First-principles data

Calculations on the rhodium bismuth sulfide Rh7Bi4S4 in No. 12 with r2SCAN yield a Rh 4d PDOS per atom integrated over occupied states of 8.3, an occupied Rh 4d band center relative to the Fermi level of -2.63 eV, a Bi 6s PDOS per atom integrated over occupied states of 1.8, an occupied Bi 6s band center relative to the Fermi level of -11.45 eV, a Bi 6p PDOS per atom integrated over occupied states of 2.9 and an occupied Bi 6p band center relative to the Fermi level of -3.57 eV.
With r2SCAN, we obtain for BaTeO3 in P21/m an O 2p PDOS per atom integrated over occupied states of 5.1 and an occupied O 2p band centre relative to the VBM of -2.11 eV.
Calculations on BaRhOF4 in No. 57 with r2SCAN yield a Ba 5p PDOS per atom integrated over occupied states of 5.9, an occupied Ba 5p band center relative to the Fermi level of -10.85 eV, a Rh 4d PDOS per atom integrated over occupied states of 6.8, an occupied Rh 4d band center relative to the Fermi level of -3.24 eV, an O 2p PDOS per atom integrated over occupied states of 4.8 and an occupied O 2p band center relative to the Fermi level of -3.99 eV.
Calculations on the cesium rubidium zinc oxide Cs3Rb3Zn2O5 in No. 8 with r2SCAN yield a Cs 5p PDOS per atom integrated over occupied states of 5.9, an occupied Cs 5p band centre relative to the VBM of -8.45 eV, a Rb 4p PDOS per atom integrated over occupied states of 6.0, an occupied Rb 4p band centre relative to the VBM of -10.79 eV, a Zn 3d PDOS per atom integrated over occupied states of 9.9 and an occupied Zn 3d band centre relative to the VBM of -5.07 eV.
With r2SCAN, we obtain for LuSnSbO6 in No. 149 a Sn 5p PDOS per atom integrated over occupied states of 0.9, an occupied Sn 5p band centre relative to the VBM of -3.49 eV, a Sb 5s PDOS per atom integrated over occupied states of 0.7, an occupied Sb 5s band centre relative to the VBM of -7.50 eV, a Sb 5p PDOS per atom integrated over occupied states of 1.1 and an occupied Sb 5p band centre relative to the VBM of -4.17 eV.
Calculations on intermetallic ScAgSn2 in No. 123 with r2SCAN yield a Sc 3d PDOS per atom integrated over occupied states of 2.0, an occupied Sc 3d band center relative to the Fermi level of -1.98 eV, an Ag 4d PDOS per atom integrated over occupied states of 9.8, an occupied Ag 4d band center relative to the Fermi level of -5.23 eV, a Sn 5s PDOS per atom integrated over occupied states of 1.5 and an occupied Sn 5s band center relative to the Fermi level of -7.53 eV.
Calculations on Fr2CdBr2Cl2 in I4/mmm with r2SCAN+rVV10 yield a Cd 4d PDOS per atom integrated over occupied states of 10, an occupied Cd 4d band centre relative to the VBM of -6.73 eV, a Br 4p PDOS per atom integrated over occupied states of 5.7, an occupied Br 4p band centre relative to the VBM of -0.58 eV, a Cl 3p PDOS per atom integrated over occupied states of 5.7 and an occupied Cl 3p band centre relative to the VBM of -1.38 eV.
Calculations on Y5Ni in C2/m with r2SCAN yield an Y 4d PDOS per atom integrated over occupied states of 2.1, an occupied Y 4d band center relative to the Fermi level of -1.23 eV, a Ni 3d PDOS per atom integrated over occupied states of 8.8 and an occupied Ni 3d band center relative to the Fermi level of -2.00 eV.
Calculations on intermetallic Ni3Pt2Zn4 in No. 12 with r2SCAN yield a Ni 3d PDOS per atom integrated over occupied states of 9.0, an occupied Ni 3d band center relative to the Fermi level of -1.52 eV, a Pt 5d PDOS per atom integrated over occupied states of 9.3, an occupied Pt 5d band center relative to the Fermi level of -3.69 eV, a Zn 3d PDOS per atom integrated over occupied states of 10 and an occupied Zn 3d band center relative to the Fermi level of -7.51 eV.
Calculations on intermetallic Ba2Ni2Ga in No. 15 with r2SCAN yield a Ga 4p PDOS per atom integrated over occupied states of 2.9 and an occupied Ga 4p band center relative to the Fermi level of -2.21 eV.
Calculations on Bi6SbO12 in No. 148 with r2SCAN yield a Sb 5p PDOS per atom integrated over occupied states of 1.1, an occupied Sb 5p band center relative to the Fermi level of -4.68 eV, an O 2p PDOS per atom integrated over occupied states of 5.0 and an occupied O 2p band center relative to the Fermi level of -2.51 eV.
With r2SCAN+rVV10, we obtain for C13H13ClN2OS in P-1 a C 2p PDOS per atom integrated over occupied states of 2.7, an occupied C 2p band centre relative to the VBM of -5.11 eV, a H 1s PDOS per atom integrated over occupied states of 0.6, an occupied H 1s band centre relative to the VBM of -5.70 eV, an O 2p PDOS per atom integrated over occupied states of 4.6 and an occupied O 2p band centre relative to the VBM of -3.32 eV.
With r2SCAN, we obtain for the cesium potassium iridium oxide Cs2K2IrO6 in No. 12 an O 2p PDOS per atom integrated over occupied states of 4.9 and an occupied O 2p band centre relative to the VBM of -2.47 eV.
With r2SCAN+rVV10, we obtain for Sn5AsTe4 in No. 139 a Sn 5s PDOS per atom integrated over occupied states of 1.8, an occupied Sn 5s band center relative to the Fermi level of -6.26 eV, a Sn 5p PDOS per atom integrated over occupied states of 2.0, an As 4s PDOS per atom integrated over occupied states of 1.7, an occupied As 4s band center relative to the Fermi level of -10.38 eV and an As 4p PDOS per atom integrated over occupied states of 3.6.
With r2SCAN, we obtain for the titanium iron cobalt antimonide Ti2FeCoSb2 in No. 115 a Sb 5s PDOS per atom integrated over occupied states of 1.5, an occupied Sb 5s band center relative to the Fermi level of -10.31 eV, a Sb 5p PDOS per atom integrated over occupied states of 3.8 and an occupied Sb 5p band center relative to the Fermi level of -3.79 eV.
Calculations on intermetallic LaAg2Bi2 in No. 63 with r2SCAN+rVV10 yield a La 5d PDOS per atom integrated over occupied states of 2.2, a La 4f PDOS per atom integrated over occupied states of 0.2, an occupied La 4f band center relative to the Fermi level of -1.50 eV, an Ag 4d PDOS per atom integrated over occupied states of 9.8, an occupied Ag 4d band center relative to the Fermi level of -4.88 eV and a Bi 6s PDOS per atom integrated over occupied states of 1.7.
With r2SCAN, we obtain for intermetallic La2RhAl3 in No. 194 an Al 3p PDOS per atom integrated over occupied states of 2.1 and an occupied Al 3p band center relative to the Fermi level of -2.61 eV.
With r2SCAN, we obtain for intermetallic La2RhGa2 in No. 12 a La 5d PDOS per atom integrated over occupied states of 2.2, an occupied La 5d band center relative to the Fermi level of -1.92 eV, a La 4f PDOS per atom integrated over occupied states of 0.2, an occupied La 4f band center relative to the Fermi level of -1.40 eV, a Rh 4d PDOS per atom integrated over occupied states of 8.3 and an occupied Rh 4d band center relative to the Fermi level of -2.46 eV.
Calculations on the copper niobium sulfide CuNb2S6 in No. 12 with r2SCAN+rVV10 yield a Cu 3d PDOS per atom integrated over occupied states of 9.4, an occupied Cu 3d band center relative to the Fermi level of -3.94 eV, a Nb 4d PDOS per atom integrated over occupied states of 3.9, a S 3p PDOS per atom integrated over occupied states of 4.4 and an occupied S 3p band center relative to the Fermi level of -3.39 eV.
With r2SCAN+U, we obtain for Mg30ZnNiO32 in P4/mmm a Zn 3d PDOS per atom integrated over occupied states of 9.9, an occupied Zn 3d band centre relative to the VBM of -4.43 eV, a Ni 3d PDOS per atom integrated over occupied states of 8.2, an occupied Ni 3d band centre relative to the VBM of -2.49 eV, an O 2p PDOS per atom integrated over occupied states of 5.5 and an occupied O 2p band centre relative to the VBM of -2.30 eV.
With r2SCAN, we obtain for intermetallic CrPd12Cu3 in No. 123 a Cr 3d PDOS per atom integrated over occupied states of 4.8, an occupied Cr 3d band center relative to the Fermi level of -1.82 eV, a Pd 4d PDOS per atom integrated over occupied states of 9.3, an occupied Pd 4d band center relative to the Fermi level of -2.70 eV, a Cu 3d PDOS per atom integrated over occupied states of 9.8 and an occupied Cu 3d band center relative to the Fermi level of -2.02 eV.
With r2SCAN, we obtain for intermetallic Au2Zn3 in No. 43 an Au 5d PDOS per atom integrated over occupied states of 9.8, an occupied Au 5d band center relative to the Fermi level of -5.51 eV, a Zn 3d PDOS per atom integrated over occupied states of 10 and an occupied Zn 3d band center relative to the Fermi level of -8.20 eV.
Calculations on the ytterbium zinc germanide Yb2Zn3Ge3 in No. 12 with r2SCAN yield a Ge 4s PDOS per atom integrated over occupied states of 1.4, an occupied Ge 4s band center relative to the Fermi level of -8.83 eV, a Ge 4p PDOS per atom integrated over occupied states of 3.5 and an occupied Ge 4p band center relative to the Fermi level of -2.80 eV.
Calculations on the strontium indium germanide Sr3In4Ge2 in No. 12 with r2SCAN yield a Ge 4p PDOS per atom integrated over occupied states of 3.4 and an occupied Ge 4p band center relative to the Fermi level of -2.37 eV.